We ran r2SCAN+rVV10 on W3Te2S4 (Fmm2, no. 42) and found that its total spin moment is 0.00 μB/formula unit.

When Fe4Co3Pd (P4/mmm, no. 123) is calculated with PBEsol (remark: another spin order may be lower), the total spin moment is 16.50 μB/formula unit.

When vanadium dioxyfluoride (P32, no. 145) is calculated with r2SCAN+U, the total spin moment is 0.00 μB/formula unit.

When CuW2O6 (R32, no. 155) is calculated with r2SCAN, the total spin moment is 0.00 μB/formula unit.

We ran r2SCAN on FePd6Al (Cmmm, no. 65) and found that its total spin moment is 4.33 μB/formula unit.

When LaAuSi (P213, no. 198) is calculated with r2SCAN, the total spin moment is 0.00 μB/formula unit.

We ran r2SCAN on NaCa4Mg2ScS8 (C2/m, no. 12) and found that its total spin moment is 0.00 μB/formula unit.

We ran r2SCAN on MnGeO (Imm2, no. 44) and found that its total spin moment is 0.00 μB/formula unit.